DFT results

## Rb5Nb2S4Br9 (Immm)
r²SCAN+rVV10 shifted to the HSE06 gap results
index of refraction along a at a wavelength of 589 nm: 2.04
refractive index n_b at 589 nm: 2.06
c-axis refractive index at 589 nm: 2.17

## KNpTiO5 (potassium neptunium titanium oxide) (C2/c)
r²SCAN shifted to the HSE06 gap results
refractive index at 589 nm in a direction 14° from the a axis: 1.93
refractive index n_b at 589 nm: 2.01
refractive index n for 589 nm light polarised at 11° to the c axis: 2.11

## orthorhombic YF3 (Pnma)
r²SCAN shifted to the HSE06 gap results
index of refraction along a at a wavelength of 589 nm: 1.59
refractive index n_b at 589 nm: 1.57
c-axis refractive index at 589 nm: 1.55
measured: refractive index = 1.46 (at 2500 nm)

## Th4UO10 (thorium uranium oxide) (R-3m)
r²SCAN+U shifted to the HSE06 gap results
refractive index at 589 nm (E ⊥ c): 2.13
c-axis refractive index at 589 nm: 2.11

## FeZrTaO6 (iron zirconium tantalum oxide) (P4_2nm)
r²SCAN+U shifted to the HSE06 gap results
refractive index at 589 nm (E ⊥ c): 2.21
c-axis refractive index at 589 nm: 2.33

## C10H4Cl5NO2S (P-1)
r²SCAN+rVV10 shifted to the HSE06 gap results
refractive index for 589 nm light polarised at an angle of 46° to the b-axis: 1.78
refractive index at 589 nm in a direction 33° from the a axis: 1.88
refractive index n for 589 nm light polarised at 21° to the c axis: 2.15

## Rb3Y2BiSe6 (rubidium yttrium bismuth selenide) (C2/m)
r²SCAN shifted to the HSE06 gap+SOC results
refractive index at 589 nm normal to the ab plane: 2.55
refractive index n_b at 589 nm: 2.83
index of refraction along a at a wavelength of 589 nm: 2.83

## AsBrK4 (I4_1/amd)
r²SCAN+rVV10 shifted to the HSE06 gap results
refractive index at 589 nm (E ⊥ c): 2.65
c-axis refractive index at 589 nm: 2.26

## AgNbCl6 (silver niobium chloride) (C2/m)
r²SCAN+rVV10 shifted to the HSE06 gap results
refractive index n_b at 589 nm: 2.25
refractive index at 589 nm in a direction 26° from the a axis: 2.43
refractive index n for 589 nm light polarised at 41° to the c axis: 2.46

## AcCuOsO6 (actinium copper osmium oxide) (P1)
r²SCAN shifted to the HSE06 gap results
refractive index n for 589 nm light polarised at 33° to the c axis: 2.07
refractive index at 589 nm in a direction 38° from the a axis: 2.59
n(589 nm, E nearly ⊥ ac): 3.24

## Tl2TbYS4 (thallium terbium yttrium sulfide) (P2/m)
r²SCAN+rVV10 shifted to the HSE06 gap results
index of refraction along a at a wavelength of 589 nm: 2.71
refractive index n_b at 589 nm: 2.71
refractive index at 589 nm normal to the ab plane: 2.81

## BBaNO (P2_1/c)
r²SCAN shifted to the HSE06 gap results
refractive index at 589 nm in a direction 45° from the a axis: 1.91
refractive index n_b at 589 nm: 1.98
refractive index n for 589 nm light polarised at 17° to the c axis: 1.98